Ca2Ni3IrSn4 in P-4m2
functional: r2SCAN
electric field gradient (EFG) V_zz at calcium nuclei: -0.43 ×10²¹ V/m²
EFG asymmetry parameter η at the Ca site: 0.84
Ca quadrupolar coupling constant C_Q (absolute value): 0.427 MHz
Ca NQR frequency ν_NQR (highest line): 0.085 MHz

half-Heusler DyPtSb, carbon atom occupying an antimony lattice site (C_Sb), at the allowed chemical potentials that minimize its formation energy
functional: r²SCAN with HSE06 band edges
formation energy ΔE_f with the Fermi level at the center of the bandgap: 4.66 eV